DFT results

According to PBEsol, HfZrBi (space group I4/mmm) has a volume of the unit cell of 275.7 Å³, a number of atoms in the cell of 12 and a volume per atom of 22.98 Å³. According to r²SCAN+rVV10, Hg3ZrS2Cl6 (space group P2_1/c) has a cell volume V (24 atoms) of 621.6 Å³ and a volume per atom of 25.90 Å³. According to PBEsol, gamma-phosphorus(V) nitride (space group Imm2) has a unit cell volume of 149.1 Å³ and a number of atoms in the cell of 16. At the r2SCAN level, Cd4TeSe3 (space group Pm-3m) shows a cell volume of 194.7 Å³, a number of formula units Z of 1 and a volume per atom of 24.33 Å³. At the r2SCAN level, PbSbO2I (space group Cmcm) shows a cell volume V of 444.3 Å³, a number of formula units Z of 4 and a volume per atom of 22.21 Å³. According to PET-OMat-S (machine-learned potential), In2GaAlN4 (space group Pm) has a unit cell volume (8 atoms) of 108.6 Å³ and a volume per atom of 13.57 Å³. At the LDA level, TaNi3Al2 (space group P4/mmm) shows a unit cell volume of 72.56 Å³ and a number of formula units Z of 1. According to r²SCAN+U, copper(II) stannate (space group Ibca) has a volume of the unit cell of 927.2 Å³, a number of formula units Z of 16 and a volume per atom of 11.59 Å³. At the r2SCAN level, CsNa2Li2Cl5 (space group Amm2) shows a unit-cell volume (20 atoms) of 517.4 Å³ and a volume per atom of 25.87 Å³. At the r²SCAN+rVV10 level, TiAlC2 (space group P4/mmm) shows a unit cell volume (4 atoms) of 39.74 Å³ and a volume per atom of 9.936 Å³. At the r2SCAN level, MgCdSe2 (space group Cm) shows a unit cell volume (24 atoms) of 660.3 Å³. At the MACE-MPA-0 (machine-learned potential) level, Sb2S2Se (space group Immm) shows a conventional cell volume of 282.5 Å³, a number of atoms in the cell of 10 and a volume per atom of 28.25 Å³. According to r2SCAN, Sc5Ag3 (space group P4/mmm) has a conventional cell volume (8 atoms) of 169.6 Å³. At the HSE06+D3(BJ) level, CdNSe3 (space group R-3) shows a cell volume (hexagonal axes, 30 atoms) of 599.9 Å³ and a volume per atom of 20.00 Å³. At the PBEsol level, WMo2 (space group Fmmm) shows a unit cell volume of 185.8 Å³ and a number of formula units Z of 4. According to r2SCAN, LaMn2Au4 (space group I4/mmm) has a volume of the conventional unit cell of 271.9 Å³ and a number of atoms in the cell of 14.